formula	symmetry	method	result
trizinc diantimonide	P4₂/nmc, no. 137	r2SCAN meta-GGA	conventional cell volume (Z = 8) 988.1 Å³; volume per atom 24.70 Å³
LaYSc2O6	P4/mmm	r2SCAN meta-GGA	conventional cell volume (10 atoms) 129.6 Å³
D03 Fe3Ga	Fm-3m	MACE-MPA-0 (machine-learned potential)	volume of the conventional unit cell (Z = 4) 196.9 Å³; volume per atom 12.31 Å³
AlScLi₂O₄	I4̄2m, no. 121	PET-OMAD-S (machine-learned potential)	volume of the unit cell 175.2 Å³; number of formula units Z 2
Be₅Zr	R32, no. 155	r2SCAN meta-GGA	volume of the conventional unit cell (hexagonal axes) 210.7 Å³; number of atoms in the cell 18
Hf3MoSi2	P2/m	DFT (PBEsol)	cell volume V (Z = 1) 102.3 Å³
NbGaC₂	P6₃mc, no. 186	r2SCAN meta-GGA	unit cell volume (Z = 2) 107.0 Å³
YRuVO6	P2/c	r2SCAN meta-GGA	unit cell volume (72 atoms) 816.5 Å³
Ti₂P₄O₁₃S	P1, no. 1	r2SCAN+rVV10	unit cell volume 536.4 Å³; number of atoms in the cell 40
WTa	P1̄, no. 2	DFT (PBEsol)	conventional cell volume 264.5 Å³; number of formula units Z 8; volume per atom 16.53 Å³
GaRhEr	Pnma, no. 62	DFT (PBE)	unit-cell volume (Z = 4) 225.1 Å³; volume per atom 18.76 Å³
MoWS₂Se₂	P3m1, no. 156	PBE+D3(BJ)	cell volume V 110.8 Å³; number of formula units Z 1
Al₅Ga₃Sb₃As₅	Cm, no. 8	PET-OMat-S+D3(BJ) (machine-learned potential)	unit cell volume 803.0 Å³; number of formula units Z 2; volume per atom 25.09 Å³
SrPAs	Cmcm, no. 63	DFT (PBEsol)	unit cell volume 277.9 Å³; number of formula units Z 4
Ti3MoSi2	Cmmm	HSE06 hybrid DFT	cell volume V (12 atoms) 177.1 Å³
Ni₂SrBa₃As₂O₁₂	P4̄m2, no. 115	CHGNet 0.3.0 (machine-learned potential)	volume of the conventional unit cell (20 atoms) 256.5 Å³